Simulation summary

* Cs2Li4Br5Cl (I-42m), at 0.5 GPa: LDA wavenumber of the lowest-lying optical phonon at the Brillouin zone centre (negative if imaginary) 53.84 cm-1
* Gd3OSc (Pm-3m, #221), at 4.5 GPa: SevenNet-0 (machine-learned potential) (remark: not the ground state) wavenumber of the lowest-lying optical phonon at the Brillouin zone centre (negative if imaginary) -108.2 cm-1
* Mg2PRh2 (P4/mbm, #127): PET-OMat-S (machine-learned potential) wavenumber of the lowest-lying optical phonon at the Brillouin zone centre (negative if imaginary) -128.7 cm-1
* CaHN (Pnma, #62), using the SrHN cell parameters: r2SCAN wavenumber of the lowest-lying optical phonon at the Brillouin zone centre (negative if imaginary) -57.90 cm-1, mean electronic dielectric constant ε_∞ 4.189, long-wavelength refractive index n_∞ averaged over polarisation directions 2.047
* Al6CaPd (P4/mmm, #123), (001) in-plane biaxial strain of -0.8%: HISS wavenumber of the lowest-lying optical phonon at the Brillouin zone centre (negative if imaginary) 111.9 cm-1
* CaCsP (P4/nmm, #129), (001) in-plane biaxial strain of -0.5%: r²SCAN+D4 wavenumber of the lowest-lying optical phonon at the Brillouin zone centre (negative if imaginary) 51.34 cm-1, mean electronic dielectric constant ε_∞ 5.255, long-wavelength refractive index n_∞ averaged over polarisation directions 2.292, linear birefringence (e-ray index minus o-ray index) -0.037
* Au2InNi (P4/mmm, #123): HSE06 wavenumber of the lowest-lying optical phonon at the Brillouin zone centre (negative if imaginary) 66.82 cm-1
* MgCu5 (P-62m): SevenNet-l3i5 (machine-learned potential) wavenumber of the lowest-lying optical phonon at the Brillouin zone centre (negative if imaginary) 103.3 cm-1
* ordered In0.5Ga0.5Se0.5Te0.5 (P3m1, #156): rVV10 (remark: doubtful: it relaxed to a cell whose proportions differ from the given one's by over 8%) wavenumber of the lowest-lying optical phonon at the Brillouin zone centre (negative if imaginary) 40.60 cm-1
* Lu2Ni3Ru (R-3m, #166), (10-10) in-plane biaxial strain of -1.2%: PBEsol wavenumber of the lowest-lying optical phonon at the Brillouin zone centre (negative if imaginary) 104.1 cm-1
* Ag2Cl3Cs (Immm, #71), using the RbAg2Cl3 cell parameters: r2SCAN wavenumber of the lowest-lying optical phonon at the Brillouin zone centre (negative if imaginary) 32.67 cm-1, mean electronic dielectric constant ε_∞ 3.474, long-wavelength refractive index n_∞ averaged over polarisation directions 1.864
* L12 Co3Cr (Pm-3m, #221): PBEsol wavenumber of the lowest-lying optical phonon at the Brillouin zone centre (negative if imaginary) 191.7 cm-1
* GaLiPdZr (F-43m, #216): PET-OMAD-S+D3(BJ) (machine-learned potential) wavenumber of the lowest-lying optical phonon at the Brillouin zone centre (negative if imaginary) 173.7 cm-1
* Cd4Mg3S5Se2 (R3m, #160): PBEsol wavenumber of the lowest-lying optical phonon at the Brillouin zone centre (negative if imaginary) 23.27 cm-1
* Ge2W (I4/mmm, #139), under uniaxial strain of +0.75% in the [100] direction: r2SCAN wavenumber of the lowest-lying optical phonon at the Brillouin zone centre (negative if imaginary) 165.0 cm-1
* AtH4N (Imm2, #44): PBEsol wavenumber of the lowest-lying optical phonon at the Brillouin zone centre (negative if imaginary) -83.06 cm-1, mean electronic dielectric constant ε_∞ 3.291, long-wavelength refractive index n_∞ averaged over polarisation directions 1.814
* Co3Pd5Ti (Imm2, #44): EAM (force field) wavenumber of the lowest-lying optical phonon at the Brillouin zone centre (negative if imaginary) 115.4 cm-1
* AgPbF6 (P-1): r2SCAN (remark: doubtful: it relaxed to a cell whose proportions differ from the given one's by over 8%) wavenumber of the lowest-lying optical phonon at the Brillouin zone centre (negative if imaginary) 76.71 cm-1
* ordered InSe0.75S0.25 (R3m, #160), (0001) in-plane biaxial strain of +1%: HSE06+D3(BJ) wavenumber of the lowest-lying optical phonon at the Brillouin zone centre (negative if imaginary) 23.39 cm-1
* Ba2GaO4 (I4/mmm, #139): HSE06 wavenumber of the lowest-lying optical phonon at the Brillouin zone centre (negative if imaginary) 51.45 cm-1
* C3SiTaTi (P3m1, #156): r2SCAN wavenumber of the lowest-lying optical phonon at the Brillouin zone centre (negative if imaginary) 104.2 cm-1
* NbTi2Mo3 (Amm2): PET-OMAD-S (machine-learned potential) wavenumber of the lowest-lying optical phonon at the Brillouin zone centre (negative if imaginary) 117.2 cm-1
* Ta3WN4 (P-6m2): PET-MAD-S 1.6 (machine-learned potential) wavenumber of the lowest-lying optical phonon at the Brillouin zone centre (negative if imaginary) 89.58 cm-1
* RhScSe (F-43m, #216): optB88-vdW wavenumber of the lowest-lying optical phonon at the Brillouin zone centre (negative if imaginary) 158.5 cm-1
* Pb3S3SeZn (R3m, #160), using the SnPb3S3Se cell parameters: r2SCAN wavenumber of the lowest-lying optical phonon at the Brillouin zone centre (negative if imaginary) -42.25 cm-1
* Ba2O6SrW (Fm-3m, #225), using the Ba2CaWO6 cell parameters: r2SCAN wavenumber of the lowest-lying optical phonon at the Brillouin zone centre (negative if imaginary) -156.8 cm-1, mean electronic dielectric constant ε_∞ 4.174, long-wavelength refractive index n_∞ averaged over polarisation directions 2.043, linear birefringence (e-ray index minus o-ray index) 0.000
* Al3B2N4P (I-4m2, #119): PET-OMAD-S (machine-learned potential) wavenumber of the lowest-lying optical phonon at the Brillouin zone centre (negative if imaginary) 183.6 cm-1
* LiO6Pb2Sc (R3, #146), under uniaxial strain of +1.6% in the [11-20] direction: r2SCAN wavenumber of the lowest-lying optical phonon at the Brillouin zone centre (negative if imaginary) 121.2 cm-1, mean electronic dielectric constant ε_∞ 5.608, long-wavelength refractive index n_∞ averaged over polarisation directions 2.368
* Ca3Cu2Ga (P4/mmm, #123): MACE-MPA-0 (machine-learned potential) wavenumber of the lowest-lying optical phonon at the Brillouin zone centre (negative if imaginary) 72.50 cm-1
* SeZn (P3m1, #156): r2SCAN wavenumber of the lowest-lying optical phonon at the Brillouin zone centre (negative if imaginary) 21.60 cm-1
* BaBiFZn (P4/nmm, #129): PET-MAD-S 1.6 (machine-learned potential) wavenumber of the lowest-lying optical phonon at the Brillouin zone centre (negative if imaginary) 38.97 cm-1
* AlCuRu (P4/nmm, #129): PET-MAD-S 1.6 (machine-learned potential) wavenumber of the lowest-lying optical phonon at the Brillouin zone centre (negative if imaginary) 123.3 cm-1